Simulation summary

crystal & symmetry & case & method & remark & result \\
\hline
WO3 & Pbcm & - & DFT-r2SCAN & - & mh* (∥ b) 0.89 m_e; hole effective mass along c 1.3 m_e \\
ScHf5Fe4 & P4/mmm & - & DFT-r2SCAN & - & Sc 3d partial density of states at the Fermi level per eV per Sc atom 0.39; Hf 5d partial density of states at the Fermi level per eV per Hf atom 0.34; Fe 3d partial density of states at the Fermi level per eV per Fe atom 0.22 \\
ScAgGa & Cmcm & - & PET-OMat-S (machine-learned potential) & - & mean atomic volume 18.8 Å3/atom \\
Eu7Cl2F12 & P-6 & - & DFT-r2SCAN & - & me* 0.61 m_e \\
4H-SiC & - & boron-vacancy pair (BSi–VSi) & DFT-HSE06 & B_Si–v_Si(-4) may not be converged; B_Si–v_Si can rearrange into a lower defect & M_tot (q = -4) 1 μ_B \\
F-43m CuI(100) on an I-42d CuAlTe2(001) substrate, coincidence cell 3 & - & - & r2SCAN+rVV10 & - & work of separation 1.20 J/m^2; min. cross-interface atomic distance 2.51 Å; potential energy step across the interfacial dipole layer 0.15 eV \\
SrAuAs & P-6m2 & - & r2SCAN+rVV10 & - & stiffness matrix element C11 151 GPa; stiffness matrix element C12 65.3 GPa; stiffness matrix element C13 29.2 GPa; stiffness matrix element C33 84.8 GPa; stiffness matrix element C44 29.7 GPa \\
Cm2(CN2)NCl & Cmmm & - & DFT-r2SCAN & - & separation of the two highest valence bands in the VBM spin channel 0.35 eV \\